DFT results

Compound & Method & Estimated position of the lowest-energy 4f–5d absorption of trivalent cerium [eV] \\
\hline
LuAG (Lu₃Al₅O₁₂) & r2SCAN+U ΔSCF, scaled to measurement & 2.77 \\